Calculated properties

FeInO3 [Pna21] / DFT-HSE06 / calculated band gap 3.40 eV
C$_{16}$H$_{9}$N$_{3}$O$_{2}$ [Cc, no. 9] / r2SCAN+rVV10 / calculated band gap 2.24 eV
ordered Rb$_{1.5}$K$_{0.5}$Te [P-4m2, no. 115] / r2SCAN+rVV10 / calculated band gap 2.23 eV
BiMnRhO$_{6}$ [P4$_{2}$nm, no. 102] / DFT-HSE06 / calculated band gap 0.50 eV